{"formula": "trigonal Mo₂AlRbO₈", "sg": "P-3, no. 147", "xc": "r2SCAN meta-GGA", "volume of the unit cell [Å³]": 198.5, "number of formula units Z": 1}
{"formula": "orthorhombic PtPdMo", "sg": "Cmmm, no. 65", "xc": "DFT (PBEsol)", "volume of the unit cell (Z = 4) [Å³]": 177.4, "volume per atom [Å³]": 14.79}
{"formula": "monoclinic WScB₄", "sg": "P2/m, no. 10", "xc": "r2SCAN meta-GGA", "volume of the unit cell [Å³]": 356.0, "number of formula units Z": 6}
{"formula": "hexagonal Ti₃SeS₂", "sg": "P-6m2, no. 187", "xc": "DFT (PBE)", "volume of the unit cell [Å³]": 93.85, "number of formula units Z": 1}
{"formula": "monoclinic Ir₄SbAs₃Te₄", "sg": "Cm, no. 8", "xc": "HSE06 hybrid DFT", "volume of the unit cell [Å³]": 502.8, "number of atoms in the cell": 24}
{"formula": "hexagonal Zn₂Ba", "sg": "P6/mmm, no. 191", "xc": "DFT (PBEsol)", "volume of the unit cell (Z = 1) [Å³]": 80.23}
{"formula": "Mg3Zn2Ga2", "sg": "Immm", "xc": "r2SCAN meta-GGA", "volume of the unit cell [Å³]": 252.3, "number of atoms in the cell": 14}
{"formula": "orthorhombic RuV₂TiP₄", "sg": "P2₁2₁2, no. 18", "xc": "r2SCAN meta-GGA", "volume of the unit cell (Z = 2) [Å³]": 228.8}
{"formula": "tetragonal Sn₂CdPbSb₄", "sg": "I-4, no. 82", "xc": "DFT-LDA", "volume of the unit cell (16 atoms) [Å³]": 579.2}
{"formula": "HfTiSi2O8", "sg": "P2", "xc": "DFT (PBE)", "volume of the unit cell [Å³]": 129.1, "number of atoms in the cell": 12, "volume per atom [Å³]": 10.76}
{"formula": "rhombohedral Cu₂AuIr", "sg": "R3m, no. 160", "xc": "r2SCAN meta-GGA", "volume of the unit cell (hexagonal axes) [Å³]": 166.7, "number of atoms in the cell": 12, "volume per atom [Å³]": 13.89}
{"formula": "cubic Al", "sg": "Fm-3m, no. 225", "xc": "PBE+D3", "volume of the unit cell [Å³]": 64.16, "number of atoms in the cell": 4}
{"formula": "monoclinic Ag₈SbAs₂", "sg": "C2/m, no. 12", "xc": "r2SCAN meta-GGA", "volume of the unit cell (Z = 2) [Å³]": 433.2, "volume per atom [Å³]": 19.69}
{"formula": "orthorhombic AgSbF₂Br₂", "sg": "Pmn2₁, no. 31", "xc": "PET-MAD-S 1.6+D3(BJ) (machine-learned potential)", "remark": "doubtful: it relaxed to a cell whose proportions differ from the given one's by over 8%", "volume of the unit cell [Å³]": 250.4, "number of atoms in the cell": 12, "volume per atom [Å³]": 20.86}
{"formula": "Ag2ZnSiS2Se2", "sg": "Fmm2", "xc": "MACE-MPA-0 (machine-learned potential)", "volume of the unit cell [Å³]": 746.3, "number of atoms in the cell": 32}
{"formula": "InGaAlN2P", "sg": "C2", "xc": "SevenNet-l3i5 (machine-learned potential)", "volume of the unit cell [Å³]": 370.8, "number of atoms in the cell": 24, "volume per atom [Å³]": 15.45}
{"formula": "hexagonal Lu₂S", "sg": "P6₃mc, no. 186", "xc": "HSE06 hybrid DFT", "volume of the unit cell [Å³]": 143.1, "number of formula units Z": 2}
{"formula": "orthorhombic Pd₆LaSi₃", "sg": "Pnma, no. 62", "xc": "r2SCAN meta-GGA", "volume of the unit cell (Z = 4) [Å³]": 673.2}
{"formula": "HfZrSc2Ga4Sb4", "sg": "I4mm", "xc": "r2SCAN-L", "volume of the unit cell [Å³]": 526.0, "number of atoms in the cell": 24}
{"formula": "tetragonal SnAlPr", "sg": "I4₁md, no. 109", "xc": "SevenNet-0 (machine-learned potential)", "volume of the unit cell [Å³]": 315.2, "number of formula units Z": 4}
{"formula": "orthorhombic Co₅Fe₂Si", "sg": "Pbam, no. 55", "xc": "DFT (PBEsol)", "volume of the unit cell (16 atoms) [Å³]": 168.5, "volume per atom [Å³]": 10.53}
{"formula": "rhombohedral ZrNbCN", "sg": "R3m, no. 160", "xc": "rSCAN", "volume of the unit cell (hexagonal axes, 12 atoms) [Å³]": 140.2}
{"formula": "orthorhombic InLiSiSe₄", "sg": "P222₁, no. 17", "xc": "r2SCAN+rVV10", "volume of the unit cell [Å³]": 362.9, "number of atoms in the cell": 14}
{"formula": "orthorhombic Zn₅Ni₃", "sg": "Cmmm, no. 65", "xc": "r2SCAN meta-GGA", "volume of the unit cell [Å³]": 193.4, "number of formula units Z": 2}
{"formula": "monoclinic Mo₂NbTa", "sg": "Pm, no. 6", "xc": "DFT (PBEsol)", "volume of the unit cell [Å³]": 65.30, "number of formula units Z": 1}
{"formula": "monoclinic NiTlNa₂O₄", "sg": "P2/m, no. 10", "xc": "r2SCAN+U", "volume of the unit cell [Å³]": 93.84, "number of atoms in the cell": 8}
{"formula": "hexagonal Zn₂Au₃Sr", "sg": "P6/mmm, no. 191", "xc": "SevenNet-0 (machine-learned potential)", "volume of the unit cell (Z = 1) [Å³]": 124.1}
{"formula": "Y3ZnIn2Al3", "sg": "P-62m", "xc": "SevenNet-l3i5 (machine-learned potential)", "volume of the unit cell (Z = 1) [Å³]": 201.3}
{"formula": "tetragonal WZrTe₈", "sg": "P422, no. 89", "xc": "PET-OMat-S (machine-learned potential)", "volume of the unit cell (Z = 1) [Å³]": 303.6}
{"formula": "ZnSnAs2", "sg": "R3m", "xc": "PBE+D3(BJ)", "volume of the unit cell (hexagonal axes) [Å³]": 301.4, "number of atoms in the cell": 12}
{"formula": "monoclinic AlIn₃P₂Sb₂", "sg": "Cm, no. 8", "xc": "PET-MAD-S 1.6+D3(BJ) (machine-learned potential)", "volume of the unit cell [Å³]": 449.3, "number of formula units Z": 2}
{"formula": "orthorhombic PtPr", "sg": "Pnma, no. 62", "xc": "AM05", "volume of the unit cell (8 atoms) [Å³]": 189.8}